When glassy Fe74Zr12Si14 is calculated with DFT-r2SCAN (remark: a learned potential made the glass), the density is 7.09 g/cm³.

When Ag4Mg [I4/m] is calculated with DFT-r2SCAN, the nearest neighbours (Ag–Ag) is 2.90 Å and the nearest neighbours (Mg–Ag) is 2.91 Å.